Calculated properties

Crystal	Space group	Method	Result
TlCu(SO₄)₂	#147	r2SCAN+U	unit-cell volume 163.4 Å³; number of formula units Z 1; volume per atom 13.62 Å³
Ba₂Pt₃	#164	DFT-r2SCAN	conventional cell volume (5 atoms) 172.7 Å³